NaInCl3 (R3); r²SCAN; unit-cell volume (hexagonal axes): 821.7 Å³; number of atoms in the cell: 30; volume per atom: 27.39 Å³
TiWAl4 (Amm2); PBE; unit-cell volume (Z = 2): 186.6 Å³
Zr2TaC2 (C2/c); PET-OMat-S (machine-learned potential); unit-cell volume (Z = 4): 296.1 Å³; volume per atom: 14.81 Å³
Nb2P3 (C2/m); PBEsol; unit-cell volume (Z = 4): 338.0 Å³
ScVO4 (P2/c); r²SCAN+rVV10; unit-cell volume: 121.1 Å³; number of formula units Z: 2
In4Ga3AlAs8 (P-4m2); PBEsol; unit-cell volume (16 atoms): 405.3 Å³
UCo2Ni2In (P-4m2); PBEsol; unit-cell volume (Z = 2): 163.0 Å³; volume per atom: 13.58 Å³
GaAl2SbAs2 (P3m1); PBE; unit-cell volume: 155.0 Å³; number of formula units Z: 1
Ta2W (Fmmm); PET-OMAD-S (machine-learned potential); unit-cell volume (Z = 4): 202.9 Å³
Ti4Ni2In5 (P2/m); r²SCAN; unit-cell volume: 198.2 Å³; number of formula units Z: 1
LiRhH (P4/mmm); r²SCAN; unit-cell volume (3 atoms): 27.63 Å³
TbNi6Ge4 (R-3m); r²SCAN; unit-cell volume (hexagonal axes): 438.2 Å³; number of atoms in the cell: 33
Sc3Ir2Cu (P-3m1); r²SCAN; unit-cell volume: 100.0 Å³; number of formula units Z: 1
V2AlGa2 (P1); r²SCAN; unit-cell volume: 71.31 Å³; number of formula units Z: 1
VNbO4 (I4_1/a); PBEsol; unit-cell volume: 238.0 Å³; number of formula units Z: 4; volume per atom: 9.917 Å³
ZrTiC2 (P4/mmm); PBE; unit-cell volume: 46.96 Å³; number of formula units Z: 1; volume per atom: 11.74 Å³
KVSe2 (R-3m); r²SCAN; unit-cell volume (hexagonal axes): 287.4 Å³; number of atoms in the cell: 12; volume per atom: 23.95 Å³
Ag2GaSnTe4 (Fmm2); r²SCAN+rVV10; unit-cell volume: 1037 Å³; number of formula units Z: 4
Tl2TeO3 (P-3); r²SCAN; unit-cell volume (12 atoms): 258.5 Å³; volume per atom: 21.54 Å³
TiNb2Mo5 (I4/mmm); r²SCAN; unit-cell volume (Z = 2): 258.0 Å³; volume per atom: 16.12 Å³
In2GaAlSb4 (I-4); PBEsol; unit-cell volume: 503.4 Å³; number of formula units Z: 2
CaIn2O4 (Cmcm); BLYP; unit-cell volume: 385.1 Å³; number of atoms in the cell: 28
Ta4Mo2RuCo (R-3m); MACE-MPA-0 (machine-learned potential); unit-cell volume (hexagonal axes): 382.7 Å³; number of atoms in the cell: 24
Ca2PbTe3 (Immm); optPBE-vdW; unit-cell volume: 408.5 Å³; number of formula units Z: 2
CsCl-type CsI; B3LYP; unit-cell volume (Z = 1): 108.3 Å³; volume per atom: 54.16 Å³
SrCrF4 (I4/mcm); r²SCAN+rVV10; unit-cell volume: 346.3 Å³; number of atoms in the cell: 24
LiRhNiGa (F-43m); PBEsol; unit-cell volume: 192.2 Å³; number of formula units Z: 4
BaZrF6 (Fm-3m); PBE; unit-cell volume (32 atoms): 799.4 Å³
Li4GeSe4 (I-42m); HSEsol; unit-cell volume (18 atoms): 412.7 Å³; volume per atom: 22.93 Å³
Sc4PbC2Bi (P-6m2); r²SCAN; unit-cell volume: 150.4 Å³; number of atoms in the cell: 8; volume per atom: 18.80 Å³
MgPuO4 (Cmmm); r²SCAN; unit-cell volume: 147.1 Å³; number of formula units Z: 2
Ca2NdAlO5 (P4mm); r²SCAN; unit-cell volume: 111.9 Å³; number of formula units Z: 1